tetragonal HfZr$_4$C$_4$ in I4/m; first-order quasi-harmonic phonons in HSE06 (with r²SCAN's k-mesh correction); volume at 300 K with vibrations by HSE06: 14.42 Å³ per atom; share of the positive part of the expansion at 300 K that modes with a negative Grüneisen parameter cancel, by HSE06: 0.00 %